When In₂W₂O₅ (No. 14) is calculated with r²SCAN, the energy of formation is -1.7 eV per atom.
When Ti₄PbC₃ (No. 194) is calculated with G₀W₀@r2SCAN, the lifetime of electrons at 2 eV by G0W0 is 5.7 fs, the inelastic mean free path of electrons at 2 eV by G0W0 is 1.4 nm, the inelastic mean free path of electrons at 5 eV by G0W0 is 0.5 nm, the lifetime of holes at 2 eV by G0W0 is 16.4 fs and the inelastic mean free path of holes at 2 eV by G0W0 is 4.7 nm.
When Fe2(HPO3)3 (P63/m) is calculated with r2SCAN+U, the rms displacement along one axis at 298 K (Fe) is 0.104 Å, the rms displacement along one axis at 298 K (H) is 0.174 Å, the rms displacement along one axis at 298 K (P) is 0.098 Å and the rms displacement along one axis at 298 K (O) is 0.125 Å.
When the KCl(110) (Fm3̄m)/CuGaTe₂(110) (I4̄2d) heterojunction is calculated with r2SCAN+rVV10 with HSE06 band edges, the valence offset (film less substrate) is -4.19 eV and the conduction offset (film less substrate) is 1.20 eV.